Within r²SCAN, ZrNb3O6 (R-3) is found to have a mean Bader effective charge QB of Zr of 2.65 e, a mean Bader effective charge QB of Nb of 1.72 e and a mean Bader effective charge QB of O of -1.30 e.
Within r2SCAN+U, CrNbMoO6 (C2/c) is found to have a hull distance of 68 meV per atom and a density ρ of 5.67 g cm⁻³.
Ca2Pd7ZnP3 (I-4m2) was studied in r²SCAN, where its 3d-projected local density of states at the Fermi level per eV per calcium atom equals 0.15, its 4d-projected local density of states at the Fermi level per eV per palladium atom equals 0.28, its 3d-projected local density of states at the Fermi level per eV per zinc atom equals 0.004 and its 3p-projected local density of states at the Fermi level per eV per phosphorus atom equals 0.44.
TlNb3VCl11 (Pnma) was studied in r2SCAN+U, where its thallium 6s occupation number per atom equals 2.0, its band center ε_6s − E_VBM of occupied Tl states equals -5.28 eV, its thallium 6p occupation number per atom equals 0.6, its niobium 4d occupation number per atom equals 3.8, its band center ε_4d − E_VBM of occupied Nb states equals -3.30 eV and its vanadium 3d occupation number per atom equals 3.6.
Within r²SCAN, the (111) intermetallic Co3Sn7 surface (Im-3m) (treated as non-magnetic) is found to have a work function Φ of 4.2 eV.
A Na-site vacancy (V_Na) in sodium erbium sulfide NaErS2 (R-3m) (in the growth limit that most favours this defect) was studied in r2SCAN with HSE06 band edges (remark: further charges may be stable), where its E_form at the VBM (q = +1) equals 1.42 eV, its E_form at the VBM (q = 0) equals 1.49 eV and its E_form at the VBM (q = -1) equals 1.80 eV.
Within r²SCAN, intermetallic ScSn (Cmcm) is found to have a modulus of rigidity of 32.9 GPa, a Young's modulus of 86.3 GPa, a Poisson's ratio (μ) of 0.31, a density ρ of 5.72 g cm⁻³, a bulk modulus B of 75.6 GPa and a universal anisotropy index (5G_V/GR + KV/KR − 6) of 3.7.
the barium calcium gold arsenide BaCaAu2As2 (P-3m1) was studied in PET-OMat-S (machine-learned potential), where its atomic volume equals 25 Å³/atom.